ZnAuF6 (zinc gold fluoride) (space group R-3, #148) was studied in r²SCAN, where its energy above the convex hull equals 48 meV atom⁻¹, its cohesive energy equals 2.88 eV atom⁻¹, its calculated density equals 6.04 g/cc and its ΔEf with SOC equals -1.634 eV atom⁻¹.

A neutral Ta-site vacancy (site 1 of 2) in Ta2W2S3Se5 (space group Pm, #6) (24-atom host supercell) was studied in r²SCAN+D3(BJ), where its density of electronic states g(E) within roughly 0.4 eV on either side of the Fermi level equals 0.232 states/eV per atom.

Within r²SCAN, Y2FeCo (space group Amm2) is found to have a computed Eg of 0.00 eV.

Within optPBE-vdW, a (100) slab of Sr-Cu-In compound SrCuIn3 (space group I4mm, #107) (film thickness 4.5 Å) is found to have a density of electronic states g(E) within roughly 0.2 eV on either side of the Fermi level of 0.871 states/eV per atom.

Cd2Sn2SbP3 (space group C2, #5) was studied in strained cells' levels (r²SCAN, without spin-orbit coupling), where its hole deformation potential equals 1.4 eV.

NaMoO2(PO4) (space group P21/c, #14) was studied in r²SCAN, where its occupation n_4d per Mo atom equals 3.4, its occupied Mo 4d band centre relative to the VBM equals -4.14 eV, its occupation n_3p per P atom equals 1.0, its occupied P 3p band centre relative to the VBM equals -5.08 eV, its occupation n_2p per O atom equals 4.9 and its occupied O 2p band centre relative to the VBM equals -2.59 eV.

TmPtAs (thulium platinum arsenide) (space group P63/mmc, #194) was studied in r²SCAN, where its L* value equals 71, its a* coordinate in CIELAB color space equals 5, its CIE 1976 b* coordinate equals 3 and its C* equals 5.

Within r²SCAN, Na2TeO4 (space group Pbcn, #60) is found to have a rate of change of the band gap with pressure of 53.4 meV/GPa, a computed dE_g/d ln V of -3.74 eV, a computed volume deformation potential of the minimum direct band gap of -3.74 eV and a bulk modulus (K) of 70.0 GPa.

1T-TiS2 was studied in r²SCAN+rVV10, where its vib. free energy (50 K) equals 43 meV atom⁻¹, its vib. free energy (100 K) equals 41 meV atom⁻¹, its vib. free energy (200 K) equals 28 meV atom⁻¹ and its vib. free energy (298 K) equals 6 meV atom⁻¹.

Within r²SCAN, a (111) slab of Sm-Cu-Ag compound SmCu4Ag (space group F-43m, #216) (outermost layer Sm, subsurface Cu) is found to have a workfunction of 2.85 eV.

a hexagonal Be(10-10)/trigonal CaIr2P2(10-10) Schottky contact was studied in r²SCAN+rVV10 with HSE06 band edges (remark: this method failed a lab check: a barrier's change between two metals on one substrate), where its n-type SBH equals 0.50 eV and its p-type SBH equals 0.17 eV.

BaAl2Te4 (space group P4/nbm) was studied in r²SCAN+SOC, where its Seebeck coefficient Sa of the undoped material at 900 K equals -540 μV K⁻¹ and its Seebeck coefficient Sc of the undoped material at 900 K equals -462 μV K⁻¹.

Within AM05, Ba2Al4Si3Ge (space group P-4m2) is found to have a computed Eg of 0.00 eV.

Sb2S2Se (space group R-3m, #166) (pressure: 1 GPa) was studied in r²SCAN+D3(BJ), where its lowest ω_opt(Γ) (< 0 if imaginary) equals 57.43 cm⁻¹.

CrAsSe (space group Pca21) was studied in r²SCAN, where its energy above the convex hull equals 31 meV atom⁻¹, its cohesive energy equals 3.49 eV atom⁻¹ and its calculated density equals 5.96 g/cc.

Rb2Hg2CdSe4 (rubidium mercury cadmium selenide) (space group C2/m, #12) was studied in r²SCAN+rVV10, where its average QTAIM charge of Rb equals 0.80 e, its average QTAIM charge of Hg equals 0.36 e, its average QTAIM charge of Cd equals 0.86 e and its average QTAIM charge of Se equals -0.80 e.

orthorhombic TcP3(100) with a rhombohedral AlF3(01-12) overlayer was studied in r²SCAN+rVV10 with HSE06 band edges, where its hole barrier from the film into the substrate equals -6.33 eV and its electron barrier from the substrate into the film equals 3.46 eV.

Within MACE-MPA-0 (machine-learned potential), Sb at the Cu position in SrCu3O4 (strontium copper oxide) (space group Pm-3n, #223) (site fraction 1/12) is found to have a substitution energy E_sub of -0.83 eV.

HgCdTe2 (mercury cadmium telluride) (space group P-4m2, #115) was studied in GGA-PBEsol, where its weighted surface energy of the Wulff shape equals 0.22 J m⁻², its percentage of total facet area from the dominant form in the equilibrium morphology equals 39 %, its flatness of the minimum-surface-energy crystal shape equals 1.3, its elongation of the Wulff shape equals 1, its equilibrium morphology sphericity equals 0.91 and its 5 nm particle formation energy equals -0.200 eV atom⁻¹.

Within r²SCAN, the Y-Pt-Ga compound YPt6Ga (space group P4/mmm, #123) is found to have a mean Y Bader volume of 12.0 Å³, a mean Pt Bader volume of 17.7 Å³ and a mean Ga Bader volume of 10.4 Å³.

Within r²SCAN, Ag6SbF12 (space group R-3, #148) is found to have a shear modulus μ of 4.4 GPa, a Young's modulus of 12.9 GPa, a Poisson's ratio (μ) of 0.45, a calculated density of 5.51 g/cc, a bulk modulus (K) of 45.5 GPa and an elastic anisotropy (universal index) of 2.2.

Within r²SCAN+rVV10, Ge3Te4 (space group C2/m, #12) is found to have an electronic density of states N(EF) with SO coupling of 0.36 per eV per atom.

Within GAM, the Sc-Pd-Co-In compound ScPdCoIn (space group F-43m, #216) is found to have an incompressibility of 101 GPa.

CdMg2ZnS4 (cadmium magnesium zinc sulfide) (space group P3m1, #156) was studied in AM05, where its Debye temperature from elastic constants equals 293.1 K.